## CoIr3 in P4/mmm, #123
DFT-r2SCAN results
plasma frequency: 7.39 eV
square root of the mean-square Fermi velocity: 5.78 ×10⁵ m/s
product of electrical resistivity ρ and carrier mean free path λ: 5.68 ×10⁻¹⁶ Ω m²
minimum plasma frequency: 6.52 eV
maximum Drude plasma frequency: 7.78 eV
ρλ product along the best axis: 5.07 ×10⁻¹⁶ Ω m²